DFT results

MoP in P-6m2 by PW91 => density of states within about 0.2 eV of the Fermi level 0.384 states/eV per atom, mean Fermi velocity 6.273 10⁵ m/s
Sr₂PdSe₃ in Immm by r²SCAN => density of states within about 0.2 eV of the Fermi level 0.412 states/eV per atom
Ti₂HgC₂ in P4mm by LDA => density of states within about 0.2 eV of the Fermi level 0.301 states/eV per atom
Heusler ScNi₂Sn in Fm-3m by GGA-PBEsol => density of states within about 0.2 eV of the Fermi level 0.626 states/eV per atom, mean Fermi velocity 3.761 10⁵ m/s, shear modulus (Hill average) 57.69 GPa, Young's modulus (Hill average) 152.7 GPa, elastic constant C11 190.4 GPa, elastic constant C12 120.7 GPa
hcp Sc in P63/mmc by r²SCAN => density of states within about 0.2 eV of the Fermi level 1.946 states/eV per atom, mean Fermi velocity 2.309 10⁵ m/s
Ta₂Co in I4/mcm, same cell size and shape as Ta₂Si by LAK => density of states within about 0.2 eV of the Fermi level 0.919 states/eV per atom
Fe₂CoGa in Fm-3m by revTPSS => density of states within about 0.2 eV of the Fermi level 0.924 states/eV per atom, mean Fermi velocity 3.277 10⁵ m/s, spin polarisation near the Fermi level -54.09 %, largest spin moment on one atom 2.183 μB
CrB-type NbB in Cmcm, under +1.12% shear between [010] and [001] by GGA-PBEsol => density of states within about 0.2 eV of the Fermi level 0.236 states/eV per atom, mean Fermi velocity 5.919 10⁵ m/s, Drude plasma energy (mean over directions) 4.884 eV, resistivity times mean free path, ρλ (mean over directions) 13.84 10⁻¹⁶ Ω m², energy relative to the unstrained cell 0.871 meV/atom, shear stress 2.230 GPa
TiRuAgAl in I-4m2 by GGA-PBEsol => density of states within about 0.2 eV of the Fermi level 0.666 states/eV per atom, mean Fermi velocity 3.418 10⁵ m/s, elastic constant C11 195.8 GPa, elastic constant C12 204.0 GPa, elastic constant C13 129.6 GPa, elastic constant C33 240.8 GPa
CoAgAl in P3m1, under biaxial strain of +0.8% in the (0001) plane by GGA-PBE => density of states within about 0.2 eV of the Fermi level 0.745 states/eV per atom, mean Fermi velocity 3.182 10⁵ m/s, spin polarisation near the Fermi level -45.57 %, largest spin moment on one atom 1.121 μB, energy relative to the unstrained cell 1.077 meV/atom, mean in-plane stress, positive in tension 1.666 GPa
hcp Mg by r²SCAN => density of states within about 0.2 eV of the Fermi level 0.364 states/eV per atom, Drude plasma energy (mean over directions) 7.334 eV, Drude plasma energy (in the basal plane) 7.157 eV, Drude plasma energy (along c) 7.675 eV, resistivity times mean free path, ρλ (mean over directions) 10.66 10⁻¹⁶ Ω m², resistivity times mean free path, ρλ (in the basal plane) 11.09 10⁻¹⁶ Ω m²
fluorite-type NbH₂ in Fm-3m, +2.4% strain along [001], no Poisson relaxation by GGA-PBE => density of states within about 0.2 eV of the Fermi level 0.339 states/eV per atom, mean Fermi velocity 5.334 10⁵ m/s
ScAg₂Ga in Fm-3m by LDA => density of states within about 0.2 eV of the Fermi level 0.354 states/eV per atom, mean Fermi velocity 6.486 10⁵ m/s, shear modulus (Hill average) 22.88 GPa, Young's modulus (Hill average) 64.50 GPa, elastic constant C11 124.5 GPa, elastic constant C12 115.8 GPa
A15 V₃Sn in Pm-3n by LDA (VWN) => density of states within about 0.2 eV of the Fermi level 1.482 states/eV per atom
niccolite (NiAs), uniaxial strain ε = +1.5% along [0001] by optB88-vdW => density of states within about 0.2 eV of the Fermi level 0.582 states/eV per atom, mean Fermi velocity 5.742 10⁵ m/s, energy relative to the unstrained cell 1.290 meV/atom, uniaxial stress, positive in tension 1.770 GPa
FeNiN in P4/mmm, (001) biaxial strain, ε∥ = +1.5%, ε⊥ = 0 by GGA-PBEsol => density of states within about 0.2 eV of the Fermi level 0.744 states/eV per atom, mean Fermi velocity 2.679 10⁵ m/s, spin polarisation near the Fermi level -10.44 %, largest spin moment on one atom 2.197 μB, energy relative to the unstrained cell 7.021 meV/atom, mean in-plane stress, positive in tension 7.775 GPa